formula & space group & system & method & remark & result & measured \\
\hline
GeK$_2$O$_4$Pb & Pmn2$_1$ & - & r2SCAN & - & mean net atomic charge of K from Bader analysis 0.84 e; mean net atomic charge of Pb from Bader analysis 1.28 e; mean net atomic charge of Ge from Bader analysis 2.39 e; mean net atomic charge of O from Bader analysis -1.34 e & - \\
TmTl(100) [Pm$\bar{3}$m] on top of MgAl$_2$O$_4$(100) [Fd$\bar{3}$m] & - & - & r2SCAN+rVV10 with HSE06 band edges & this method failed a lab check: a barrier's change between two metals on one substrate; 4f levels left out & n-type Schottky barrier height 2.41 eV; p-type Schottky barrier height 4.86 eV & - \\
TaPtSi & P-62m & - & r2SCAN & - & absorptive part of the interband relative permittivity at 3 eV 13; absorptive part of the interband relative permittivity at 5 eV 12 & - \\
ordered Sr$_{0.5}$Ca$_{3.5}$Mn$_3$TiO$_{12}$ & Amm2 & - & r2SCAN+U & - & magnitude of e²qQ/h at the Ti site 19.1 MHz; highest ν$_{NQR}$(Ti) 4.09 MHz & - \\
Zr3SnO8 & P-43m & - & r2SCAN & signs depend on the cell's orientation & r$_{41}$^ion 2.34 pm/V & - \\
GaMnMo$_2$N & P4/mmm & - & r2SCAN & - & E$_{form}$ -0.25 eV atom⁻¹ & - \\
barium nickel tetrafluoride & Cmc2$_1$ & $\mathrm{F_{i}}$ diffusion, ion charge: -1, path: the easiest & r2SCAN+U on a learned potential's paths & - & activation barrier for hopping 0.10 eV & - \\
Hf$_2$MgSc$_2$ & P$\bar{3}$m1 & - & r2SCAN & - & optical reflectivity R at 450 nm 60 %; optical reflectivity R at 550 nm 54 %; optical reflectivity R at 633 nm 55 %; optical reflectivity R at 650 nm 54 % & - \\
VPt–Ge(111) interface & - & - & r2SCAN & - & interfacial energy 0.72 J/m2 & - \\
Pd$_3$RhSc$_4$ & P4/mmm & - & PBEsol & - & E$_{form}$ -0.92 eV atom⁻¹ & - \\
Co$_7$Mn & Fm$\bar{3}$m & -1% (001) biaxial strain & PBEsol & - & average in-plane normal stress (+ tensile, − compressive) -3.110 GPa & - \\
As$_2$Mn$_3$SiTi$_3$ & P$\bar{6}$2m & - & r2SCAN & - & shear elastic modulus 79.1 GPa; Young's modulus 196 GPa; ν 0.24; crystallographic density D$_x$ 6.11 g/cm³; bulk modulus of elasticity 124 GPa; universal elastic anisotropy index 0.20 & - \\
Sc3GaAl2N6 & Cm & -0.8% uniaxial strain along [001] & HSE06 & - & theoretical band gap 3.48 eV & - \\
lithium trihydrogen selenite & Pc & based on the r2SCAN crystal structure & PBEsol with ACBN0's U's & - & theoretical band gap 5.38 eV & optical gap 4.9 eV (single crystal, 298 K, approximate value, optical absorption edge) \\
Mg2CdZnSe4 & I-42m & - & r2SCAN + SOC & - & spin-orbit split-off energy 0.37 eV; valence-band spin splitting 0.00 meV; spin splitting Δ$_{CB}$ 0.00 meV & - \\
GaO$_3$Si & P1 & spin polarization neglected & r2SCAN & - & mean atomic volume 14.9 Å³ per atom & - \\
AuCs$_2$H$_6$In & Cm & - & HSE06 & - & E$_{form}$ -0.15 eV atom⁻¹ & - \\
C7H5NSSe & P21/c & - & r2SCAN+rVV10 shifted to the HSE06 gap & - & static refractive index n(0) 2.05; electronic part of the relative permittivity (ε$_{el}$) 4.19; index of refraction n for 589 nm light 2.18; long-wavelength birefringence 0.445; optical anisotropy Δn (589 nm) 0.552; ν$_d$ 8.6 & - \\
F$_7$PSr & P$\bar{1}$ & conduction-band electrons & HSE06 + SOC & - & Seebeck coefficient α for a doping density of 1e+18/cm³ at room temperature -426 μV K⁻¹; Seebeck coefficient α for a doping density of 1e+19/cm³ at room temperature -234 μV K⁻¹; Seebeck coefficient α for a doping density of 1e+20/cm³ at room temperature -80 μV K⁻¹ & - \\
ordered Cd$_{0.2}$Zn$_{0.8}$Te & P3m1 & - & r2SCAN+rVV10 and r2SCAN & - & mean energy of the longitudinal polar phonons 24 meV & - \\
La4Mg3Ni2 & P2/m & - & r2SCAN & - & stiffness coefficient c$_{44}$ 28.0 GPa; stiffness coefficient c$_{55}$ 13.3 GPa; stiffness coefficient c$_{66}$ 20.7 GPa; stiffness coefficient c$_{15}$ 8.3 GPa; stiffness coefficient c$_{25}$ -0.5 GPa; stiffness coefficient c$_{35}$ 2.4 GPa & - \\
Fe$_2$Mg$_3$Y$_2$ & Cmmm & - & r2SCAN & - & magnetic moment per atom 0.00 Bohr magnetons per atom & - \\
SrCa3Au & Pm-3m & 197Au Mössbauer spectrum & r2SCAN & - & Au quadrupole splitting 0.00 mm/s & - \\
(010) Ba$_2$O$_{18}$Ru$_7$ surface & P$\bar{1}$ & O-terminated, with RuO and O beneath, from the bulk band edges & r2SCAN & - & surface electron affinity 5.17 eV & - \\